r²SCAN+rVV10 run on NiAs-type RhTe (10-11)/tetragonal Ca4As2O (101) (remark: this method failed a lab check: work of separation) finished: work of separation = 1.13 J/m²
r2SCAN run on orthorhombic YMg2Pd [#63] finished: states at the Fermi level = 0.53 per eV per atom
r²SCAN+rVV10 run on MgHgSe2 [Pna21] finished: calculated band gap = 1.28 eV
r2SCAN run on tetragonal LiCu2AsS4 [#121] finished: highest phonon frequency = 394 cm-1, highest longitudinal phonon frequency at gamma = 384 cm-1, mean phonon frequency = 219 cm-1, Debye temperature of the mean phonon frequency = 421 K, widest phonon gap = 13 cm-1, zero point energy = 40.8 meV/atom
r²SCAN+rVV10 run on SrRh4Bi12 [Im-3] finished: interband ε2 (0.5 eV) = 44, interband ε2 (0.75 eV) = 26, interband ε2 (1 eV) = 43, interband ε2 (1.25 eV) = 40, interband ε2 (1.5 eV) = 41, interband ε2 (2 eV) = 31
HSE06 run on orthorhombic C3H6AgClN4 [#62] finished: calculated band gap = 3.66 eV
r2SCAN run on LaAcFeN3 [P21/m] finished: sizes of spin moments (with spin-orbit coupling, Fe) = 2.89 μB
HISS run on tetragonal BaIn2Te4 [#97], (100) surface plane, 8.5 Å film finished: surface ionization energy = 6.28 eV
r2SCAN run on Ca3Pd4Sb4 [Immm] finished: wavelength (dip in reflectance) = 530 nm, reflectance (dip in reflectance) = 33 %
r2SCAN run on rhombohedral Hf3CN [#148], (2-1-13) surface plane finished: surface energy = 2.14 J/m²
r²SCAN+rVV10 run on CuAlSeS [Cc] finished: net magnetic moment = 0.00 μB per atom
r²SCAN+rVV10 run on Au2WSiTe5 [P-1] finished: volume = 28.2 Å³ per atom